According to r2SCAN+rVV10 with HSE06 band edges, a CdI2/Bi2Te3 van der Waals heterostructure (remark: this method failed a lab check: barrier for holes) has a VBM of Bi2Te3 relative to CdI2 of 1.06 eV.